r2SCAN+rVV10 predicts that CdI2-type zirconium diselenide (calculated at 600 K) has a phonon thermal conductivity along the a axis of 5.2 W/(m K), a LTC along the b-axis of 5.2 W/(m K) and a κ_L,c of 1.1 W/(m K).
r2SCAN+U gives BaMn₂O₉P₂ (No. 5) (calculated at 300 K) a phonon thermal conductivity along the a axis of 4.2 W/(m K), a LTC along the b-axis of 2.8 W/(m K) and a κ_L,c of 1.2 W/(m K).
DFT (r2SCAN) gives gold(III) oxide (No. 43) (calculated at 300 K) a phonon thermal conductivity along the a axis of 51 W/(m K), a LTC along the b-axis of 38 W/(m K) and a κ_L,c of 19 W/(m K).
r2SCAN+rVV10 gives Mn2PS6 (P-31m) (at 300 K) a phonon thermal conductivity along the a axis of 49 W/(m K), a LTC along the b-axis of 49 W/(m K) and a κ_L,c of 2.4 W/(m K).
DFT (r2SCAN) gives Ba₂CdB₂O₆ (No. 12) (calculated at 600 K) a lattice thermal conductivity of 1.3 W/(m K), a lattice thermal conductivity without isotope scattering of 1.4 W/(m K), a κ_lat (grain size 100 nm) of 1.2 W/(m K), a phonon thermal diffusivity of 0.50 mm²/s, a volumetric heat capacity at constant volume of 2.67 MJ/(m³ K) and a heat-capacity-weighted phonon–phonon linewidth in per cent of frequency of 7.5.
DFT (r2SCAN) predicts that MgBe2Se3 (Cc) (at 300 K) has a phonon thermal conductivity along the a axis of 20 W/(m K), a LTC along the b-axis of 19 W/(m K) and a κ_L,c of 19 W/(m K).
r2SCAN+U gives LiCaVF6 (P312) (at 300 K) a phonon thermal conductivity along the a axis of 3.2 W/(m K), a LTC along the b-axis of 3.2 W/(m K) and a κ_L,c of 3.6 W/(m K).
r2SCAN+rVV10 gives Ca₄BaSe₅ (No. 12) (calculated at 600 K) a phonon thermal conductivity along the a axis of 2.0 W/(m K), a LTC along the b-axis of 2.6 W/(m K) and a κ_L,c of 2.0 W/(m K).
r2SCAN+U predicts that CrVAsO6 (P42nm) (at 600 K) has a lattice thermal conductivity of 11 W/(m K), a lattice thermal conductivity without isotope scattering of 11 W/(m K), a κ_lat (grain size 100 nm) of 7.8 W/(m K), a phonon thermal diffusivity of 2.9 mm²/s, a volumetric heat capacity at constant volume of 3.90 MJ/(m³ K) and a heat-capacity-weighted phonon–phonon linewidth in per cent of frequency of 2.2.
DFT (r2SCAN) gives LaAlB₂O₆ (No. 148) (calculated at 300 K) a phonon thermal conductivity along the a axis of 6.3 W/(m K), a LTC along the b-axis of 6.3 W/(m K) and a κ_L,c of 3.8 W/(m K).
DFT (r2SCAN) gives ytterbium tantalate (No. 13) (calculated at 600 K) a phonon thermal conductivity along the a axis of 3.7 W/(m K), a LTC along the b-axis of 2.4 W/(m K) and a κ_L,c of 3.7 W/(m K).
r2SCAN+U gives 8H-barium manganite (No. 194) (calculated at 600 K) a lattice thermal conductivity of 2.3 W/(m K), a lattice thermal conductivity without isotope scattering of 2.3 W/(m K), a κ_lat (grain size 100 nm) of 2.1 W/(m K), a phonon thermal diffusivity of 0.79 mm²/s, a volumetric heat capacity at constant volume of 2.94 MJ/(m³ K) and a heat-capacity-weighted phonon–phonon linewidth in per cent of frequency of 3.3.